Simulation summary

At the PBEsol level, Si$_{3}$GeO$_{8}$ (space group P1) (remark: doubtful) shows a volume of the unit cell of 211.6 Å³ and a number of formula units Z of 1.
At the r²SCAN+rVV10 level, Pb$_{6}$LaO$_{7}$Br (space group Cmcm) shows a volume of the unit cell of 1250 Å³, a number of formula units Z of 4 and a volume per atom of 20.83 Å³.